DFT (PBEsol) gives La2Co2NiPt in Pmma, no. 51 (1/1 SL) a net magnetic moment μ of 0.13 μB per atom.
r2SCAN+rVV10 gives RbTlCuBr4 in P-1 a net magnetic moment μ of 0.00 μB per atom.
r2SCAN meta-GGA gives InBS3 in P-1 a net magnetic moment μ of 0.00 μB per atom.
DD-r2SCANH gives Li2MnCl4 in I-42m, no. 121 a net magnetic moment μ of 0.71 μB per atom.
r2SCAN meta-GGA predicts that Y3CuGeSe7 in P63, no. 173 has a net magnetic moment μ of 0.00 μB per atom.
r2SCAN meta-GGA gives MnRh3As4 in Pm, no. 6 a net magnetic moment μ of 0.00 μB per atom.
optPBE-vdW predicts that CuP2MoSe6 in C2/m, no. 12 has a net magnetic moment μ of 0.04 μB per atom.
r2SCAN meta-GGA predicts that Ca2Ti5O12 in P-1, no. 2 has a net magnetic moment μ of 0.00 μB per atom.
r2SCAN meta-GGA gives Na2MnS3 in C2/m, no. 12 a net magnetic moment μ of 0.00 μB per atom.
r2SCAN+U gives Mn4O7F in Cc, no. 9 a net magnetic moment μ of 0.58 μB per atom.
WC predicts that Sr2RuZnO6 in C2/m, no. 12 has a net magnetic moment μ of 0.20 μB per atom.
r2SCAN meta-GGA predicts that Cr3GaC2 in P63/mmc has a net magnetic moment μ of 0.38 μB per atom.
r2SCAN+rVV10 gives Hg3PaSe2F6 in C2/m, no. 12 a net magnetic moment μ of 0.00 μB per atom.
r2SCAN meta-GGA gives Sc2PdGe in P21/m, no. 11 a net magnetic moment μ of 0.00 μB per atom.
r2SCAN meta-GGA gives CuAlHf2N4 in P3m1, no. 156 a net magnetic moment μ of 0.00 μB per atom.
r2SCAN meta-GGA predicts that Pt8In2As in P4/mmm, no. 123 has a net magnetic moment μ of 0.00 μB per atom.
r2SCAN meta-GGA predicts that the (110) surface of Fe3Pt2Ni in P4/mmm (3.7 Å film) has a net magnetic moment μ of 1.88 μB per atom.
PBEsol+SOC gives KCdCrBr6 in P312, no. 149 (under biaxial strain of +1% in the (0001) plane) a net magnetic moment μ of 0.33 μB per atom.
DFT (PBEsol) gives Fe3Pd3Pt2Ni2 in Pm, no. 6 ([100]–[010] shear strain: +1.8%) a net magnetic moment μ of 1.17 μB per atom.
r2SCAN meta-GGA gives Mn6RhPt in P4/mmm, no. 123 a net magnetic moment μ of 0.89 μB per atom.
r2SCAN+U gives BaCo(AsO4)2 in R-3 a net magnetic moment μ of 0.00 μB per atom.
rev-vdW-DF2 predicts that PbS2 in Pa-3, no. 205 has a net magnetic moment μ of 0.00 μB per atom.
r2SCAN+U gives CrSn(SO4)2 in C2/m, no. 12 a net magnetic moment μ of 0.00 μB per atom.
r2SCAN meta-GGA gives MgIn5S8 in R-3m a net magnetic moment μ of 0.00 μB per atom.
r2SCAN meta-GGA gives Cu2PdGeO5 in P21, no. 4 a net magnetic moment μ of 0.00 μB per atom.
DFT-LDA predicts that MnTe in Cmc21, no. 36 (uniaxially strained by +2.4% along [100]) has a net magnetic moment μ of 0.00 μB per atom.
r2SCAN meta-GGA predicts that Fe5B2As in I4/mcm, no. 140 has a net magnetic moment μ of 0.00 μB per atom.
r2SCAN+U gives brannerite-type CuV2O6 in C2/m, no. 12 a net magnetic moment μ of 0.00 μB per atom.
r2SCAN meta-GGA gives HfTa5N10 in Amm2 a net magnetic moment μ of 0.00 μB per atom.
r2SCAN+rVV10 predicts that La3NbO4Br6 in P63/m, no. 176 has a net magnetic moment μ of 0.00 μB per atom.
r2SCAN meta-GGA predicts that V8B in Cmcm, no. 63 has a net magnetic moment μ of 0.00 μB per atom.
r2SCAN meta-GGA gives a MnFeGa(110) slab in I4mm, no. 107 (3.7 Å thin film) a net magnetic moment μ of 2.32 μB per atom.